r2SCAN+U predicts that Fe11O12 (P-1, triclinic) has a distance between the nearest iron and oxygen atoms of 1.96 Å.

r2SCAN+rVV10 with HSE06 band edges gives interstitial Cu (Cu_{i}) in P-phase Cu2MoS4 a (0/+1) donor level above the valence band of 0.64 eV and a (0/+1) donor level below the conduction band of 1.19 eV.

r2SCAN+rVV10 predicts that C3H2AgN3O3 (P21/c, monoclinic) has a C11 of 34.8 GPa, a C12 of 23.0 GPa, a C13 of 30.6 GPa, a C22 of 96.7 GPa, a C23 of 44.0 GPa and a C33 of 61.1 GPa.

r2SCAN+rVV10 predicts that C16H10Br12 (P-1, triclinic) has an effective mass of electrons (18° from the normal to the a–c plane) of 2.1 m_0, an electron mass 12° off the a-axis of 4.1 m_0 and an electron mass 11° off the ab-plane normal of 12 m_0.